* HgRhF6 [R-3]: r²SCAN minimum Rh–F interatomic distance 1.92 Å, minimum Hg–F interatomic distance 2.31 Å
* orthorhombic Sr2Ag5Al5 [Amm2]: r²SCAN minimum Ag–Al interatomic distance 2.61 Å, minimum Sr–Ag interatomic distance 3.35 Å, minimum Sr–Al interatomic distance 3.40 Å
* monoclinic KSn2I8 [C2/m]: r²SCAN+rVV10 minimum Sn–I interatomic distance 2.76 Å, minimum K–I interatomic distance 3.52 Å
* orthorhombic iron(III) tellurite [Pnma]: r²SCAN+U minimum Te–O interatomic distance 1.86 Å, minimum Fe–O interatomic distance 1.91 Å
* rhombohedral Ti2Zn17 [R-3m]: r²SCAN minimum Zn–Zn interatomic distance 2.43 Å, minimum Ti–Zn interatomic distance 2.89 Å
* Ag2As3Se6 [C2/m]: r²SCAN minimum As–Se interatomic distance 2.64 Å, minimum Ag–Se interatomic distance 2.75 Å
* orthorhombic Fr2KInAs2 [Ibam]: r²SCAN+rVV10 minimum In–As interatomic distance 2.74 Å, minimum K–As interatomic distance 3.28 Å, minimum Fr–As interatomic distance 3.67 Å
* tetragonal MnAu3 [I4/mmm]: r²SCAN minimum Au–Au interatomic distance 2.88 Å, minimum Mn–Au interatomic distance 2.88 Å
* monoclinic C5H5ClN2 [P21/c]: r²SCAN+rVV10 minimum H–N interatomic distance 1.01 Å, minimum C–H interatomic distance 1.08 Å, minimum C–N interatomic distance 1.31 Å, minimum C–Cl interatomic distance 1.75 Å
* orthorhombic ScTa3C4 [Cmmm]: r²SCAN minimum Ta–C interatomic distance 2.21 Å, minimum Sc–C interatomic distance 2.27 Å
* HfRhPdGa [F-43m]: r²SCAN minimum Hf–Pd interatomic distance 2.74 Å, minimum Hf–Rh interatomic distance 2.74 Å, minimum Rh–Ga interatomic distance 2.74 Å
* monoclinic NaBeGaCl4 [P21/m]: r²SCAN minimum Be–Cl interatomic distance 2.00 Å, minimum Na–Cl interatomic distance 2.76 Å, minimum Ga–Cl interatomic distance 2.88 Å
* orthorhombic Sr3Pd2Cu2Ge4 [Immm]: r²SCAN minimum Cu–Ge interatomic distance 2.43 Å, minimum Pd–Ge interatomic distance 2.52 Å, minimum Sr–Ge interatomic distance 3.24 Å, minimum Sr–Cu interatomic distance 3.27 Å
* trigonal BiPd2Te3 [P-3m1]: r²SCAN+rVV10 minimum Pd–Te interatomic distance 2.67 Å, minimum Bi–Pd interatomic distance 2.84 Å
* tetragonal MgZr4Pd [P4/mmm]: r²SCAN minimum Zr–Pd interatomic distance 2.91 Å, minimum Zr–Zr interatomic distance 3.12 Å, minimum Mg–Zr interatomic distance 3.16 Å
* YCuAuGe2 [I-4m2]: r²SCAN minimum Ge–Ge interatomic distance 2.41 Å, minimum Au–Ge interatomic distance 2.53 Å, minimum Cu–Ge interatomic distance 2.53 Å, minimum Y–Ge interatomic distance 3.17 Å
* orthorhombic LaCu2Zn10 [Fmmm]: r²SCAN minimum Cu–Cu interatomic distance 2.48 Å, minimum Zn–Zn interatomic distance 2.48 Å, minimum Cu–Zn interatomic distance 2.52 Å, minimum La–Zn interatomic distance 3.17 Å
* tetragonal ZrPt9Ga2 [P4/mmm]: r²SCAN minimum Pt–Ga interatomic distance 2.73 Å, minimum Pt–Pt interatomic distance 2.77 Å, minimum Zr–Pt interatomic distance 2.80 Å
* tetragonal calcium sulfoaluminate [I-4]: r²SCAN minimum S–O interatomic distance 1.48 Å, minimum Al–O interatomic distance 1.73 Å, minimum Ca–O interatomic distance 2.29 Å
* monoclinic SrZn2Sn2 [P21/m]: r²SCAN minimum Zn–Sn interatomic distance 2.62 Å, minimum Sr–Zn interatomic distance 3.46 Å
* orthorhombic YAsSe [Pnma]: r²SCAN minimum As–As interatomic distance 2.56 Å, minimum Y–Se interatomic distance 2.89 Å
* hexagonal Sc3Pt2In3 [P-62m]: r²SCAN minimum Sc–Pt interatomic distance 2.79 Å, minimum Pt–In interatomic distance 2.93 Å
* Sr8Bi5Cl [I-4]: r²SCAN+rVV10 minimum Sr–Bi interatomic distance 3.30 Å, minimum Sr–Cl interatomic distance 3.30 Å
* tetragonal Am2PoO2 [I4/mmm]: r²SCAN minimum Am–O interatomic distance 2.32 Å, minimum Am–Po interatomic distance 3.56 Å